First-principles data

rhombohedral ErHCl (R-3m) by rev-vdW-DF2 (remark: 4f levels left out) → computed band gap of the free-standing monolayer 0.00 eV
rhombohedral LaHBr (R-3m) by r2SCAN+rVV10 → computed band gap of the free-standing monolayer 0.00 eV